Crystal  Space group  System  Functional  Result
Eu(BF4)2  C2/m  -  r²SCAN  abs(C<sub>Q</sub>) for B 0.096 MHz; highest-frequency B NQR line 0.054 MHz
tetragonal NbZrSi<sub>2</sub>Sb<sub>2</sub>  P4mm, #99  -  HSE  density of states within about 0.2 eV of the Fermi energy 0.206 states/eV per atom
BeGeAs2  I-42d  electrons  HSE06+SOC  Seebeck coefficient S at T = 600 K and doping concentration 1e+18 cm⁻³ -529 μV/K; Seebeck coefficient S at T = 600 K and doping concentration 1e+19 cm⁻³ -334 μV/K; Seebeck coefficient S at T = 600 K and doping concentration 1e+20 cm⁻³ -165 μV/K; Seebeck coefficient S at T = 600 K and doping concentration 1e+21 cm⁻³ -89 μV/K
La8GeBi3Te4  R-3m  -  r2SCAN+rVV10  number of 5d electrons per lanthanum atom in filled states 2.0; number of 4f electrons per lanthanum atom in filled states 0.2; DOS-weighted average of E − E<sub>F</sub> over occupied La 4f states -1.92 eV; number of 4s electrons per germanium atom in filled states 1.4; DOS-weighted average of E − E<sub>F</sub> over occupied Ge 4s states -7.73 eV; number of 4p electrons per germanium atom in filled states 3.1